compound  symmetry  functional  400–700 nm absorption cross section per volume of a sphere in water in the small-particle limit [μm²/μm³]  700–1350 nm absorption cross section per volume of a sphere in water in the small-particle limit [μm²/μm³]
AlCo2La6  #71  DFT (r2SCAN)  14  4.3
Heusler AlMnIr2  -  DFT (r2SCAN)  11  5.8
Pt5Mg2Sb  #55  DFT (r2SCAN)  14  2.9
Zn3Nd  #62  DFT (r2SCAN)  13  5.0
Zn3Au  #194  DFT (r2SCAN)  8.7  4.0
GaPt2SrGe  #129  DFT (r2SCAN)  28  4.0
Zn2Ag6La  #123  DFT (r2SCAN)  27  2.5
Ba2Mg5In3  P-4m2  DFT (r2SCAN)  17  7.2
Ti6GeSb2  #189  DFT (r2SCAN)  17  4.0
Sn3ZnAu4Ca2  #115  DFT (r2SCAN)  21  6.4
InAu3  #139  DFT (r2SCAN)  20  2.4
SnRh8Ge2  #71  DFT (r2SCAN)  13  3.3
LaMg2SnSi  I4mm  DFT (r2SCAN)  15  5.7
Hf3AsP2  #194  DFT (r2SCAN)  23  5.1
RuMn3Hf4  #123  DFT (r2SCAN)  10  4.9
CuAg6Zn5  Immm  DFT (r2SCAN)  22  0.61